At the PBE level, GeVZr [#139] shows a volume of the unit cell of 204.5 Å³ and a number of formula units Z of 4.

According to r2SCAN, As2AuPd7 [#139] has a volume of the unit cell (Z = 2) of 324.6 Å³ and a volume per atom of 16.23 Å³.

At the r²SCANh level, Cd2CuS4Zn [#121] shows a volume of the unit cell of 349.1 Å³ and a number of formula units Z of 2.

At the r²SCAN+D3(BJ) level, Hf2Sn3Te10 [#164] shows a volume of the unit cell (15 atoms) of 481.2 Å³.

According to r²SCAN+U, Sr2TaWO6 [Fm-3m] has a volume of the unit cell of 531.6 Å³ and a number of formula units Z of 4.

According to r2SCAN, RuIr8 [I4/mmm] has a volume of the unit cell of 254.2 Å³, a number of formula units Z of 2 and a volume per atom of 14.12 Å³.

According to MS0, AlCrLa6O2 [#225] has a volume of the unit cell (Z = 4) of 1019 Å³.

At the r²SCANh level, Ag24AsS32Sb7 [#8] shows a volume of the unit cell (Z = 2) of 3076 Å³.

At the r²SCAN+rVV10 level, InS7Sb4 [#164] shows a volume of the unit cell (Z = 1) of 287.2 Å³ and a volume per atom of 23.93 Å³.

At the HSE06 level, Y3TaO7 [C2221] shows a volume of the unit cell (Z = 4) of 583.4 Å³ and a volume per atom of 13.26 Å³.

According to r2SCAN, Na4BiNp3S8 [R-3m] has a volume of the unit cell (hexagonal axes) of 1157 Å³, a number of atoms in the cell of 48 and a volume per atom of 24.10 Å³.

According to r²SCAN+rVV10, Fe2Se [#63] has a volume of the unit cell (Z = 4) of 201.4 Å³.